Computed values

* monoclinic In₂AgNiCu in Cm: r²SCAN volume of the unit cell 174.3 Å³, number of atoms in the cell 10